| Compound | Symmetry | Case | Method | Remark | Result | expt. |
|---|---|---|---|---|---|---|
| Mg2ZrN2 | P-3m1 | - | r2SCAN | - | superconducting pairing gap 0.019 meV; London penetration depth λL 57 nm; SC coherence length (ξ) 4900 nm; renormalized Sommerfeld coefficient γ0(1 + λep) 3.6 mJ/(K² mol of formula units); total DOS at the Fermi level (both spins) 0.23 per eV per atom; intraband plasma frequency Ωp 4.0 eV | - |
| AsSe2 | C2, monoclinic | Cl-on-Se substitution, 4c (0.17, 0.79, 0.85) | HSE06 | - | trap level Et − Ev (1+/0) 1.13 eV; trap depth Ec − Et (1+/0) 0.64 eV; trap level Et − Ev (0/1-) 1.54 eV; trap depth Ec − Et (0/1-) 0.22 eV | - |
| C12H34Cl2N4O2P2Pt | P-1 | - | r2SCAN+rVV10 | - | 2p orbital population per N atom (occupied states) 3.8; occupied N 2p band centre relative to the VBM -5.18 eV; 1s orbital population per H atom (occupied states) 0.6; occupied H 1s band centre relative to the VBM -5.16 eV; 5d orbital population per Pt atom (occupied states) 8.8; occupied Pt 5d band centre relative to the VBM -1.63 eV | - |
| Fe4O3F5 | Pc | - | r2SCAN+U | - | magnetization M 0.00 μ_B/atom | - |
| WSb2O6 | Pmn21, orthorhombic | - | r2SCAN | - | mass density 6.72 g cm⁻³; formation energy with respect to competing phases 21 meV atom⁻¹; crystal binding energy relative to isolated atoms 5.16 eV/atom | WSb2O6 (tungstibite, P21212): density = 6.9 g/cm³ (single crystal) |
| CeGdPt6 | P4/mmm, tetragonal | - | r2SCAN | - | calculated band gap 0.00 eV | - |
| a-Si0.65Al0.27Y0.08O1.825 | - | - | a learned potential | - | ρ 2.542 g cm⁻³; atomic number density ρ0 69.906 atoms/nm³; average cation coordination 4.231 | - |
| P-6m2 MoP(10-11)/R-3c IrF3(0001) | - | - | r2SCAN+rVV10 | this method failed a lab check: work of separation | work of separation W_sep 3.15 J/m² | - |
| CoGa2IrO8 | Cmmm, orthorhombic | - | r2SCAN+U | - | average volume per atom 9.9 Å³/atom | - |
| SrBe2N2 | I4/mcm, tetragonal | Be vacancy | r2SCAN with HSE06 band edges | - | zero-phonon line (ZPL) for electron capture at q = 0 1.62 eV; Franck–Condon relaxation energy on electron trapping by the 0 charge state 0.54 eV; mean energy of the phonons coupled to electron capture by a center of charge 0 58 meV; S (Huang–Rhys, lower bound) for e⁻ capture at q = 0 9.2; classical NMP barrier (e⁻ capture, initial charge state 0) 0.55 eV; luminescence band maximum for radiative capture of an electron by the defect with charge 0 1.09 eV | - |
| C6H12Ga4O18P6 | P-1, triclinic | - | r2SCAN+rVV10 | - | C24 0.6 GPa; C25 4.1 GPa; C26 5.1 GPa; C34 6.1 GPa; C35 20.4 GPa; C36 -0.3 GPa | - |
| SrCa2GeO | P4/mmm, tetragonal | - | r2SCAN | - | electric field gradient Vzz at Sr -6.32 ×10²¹ V/m²; quadrupole asymmetry parameter for strontium 0.00; modulus of the strontium nuclear quadrupole coupling e²Qq/h 46.6 MHz; highest pure quadrupole resonance frequency of strontium 7.77 MHz; electric field gradient Vzz at Ca -4.20 ×10²¹ V/m²; quadrupole asymmetry parameter for calcium 0.02 | - |
| Pd(001) on top of bixbyite-type In2O3(110) | - | - | r2SCAN+rVV10 with HSE06 band edges | - | barrier height ΦBn 0.274 eV | - |
| ordered Ba0.5Sr0.25Ca0.25Se0.75S0.25 | C2/m, monoclinic | 50% unlike-species pairs, C2/m ordering | HSE06 | - | average volume per atom 31.6 Å³/atom | - |
| Zn0.767Mn0.233Ni | Pm-3m, cubic | random-alloy phase | r2SCAN | The cell didn't keep the structure that is given, since it was strained by 9%, so its values are those of a distorted form | ΔEf -0.24 eV/atom | - |
| Sr6Gd2Al4O15 | C2, monoclinic | - | r2SCAN | - | formation energy relative to the convex hull 2 meV atom⁻¹; crystal binding energy relative to isolated atoms 6.11 eV/atom; mass density 5.01 g cm⁻³ | - |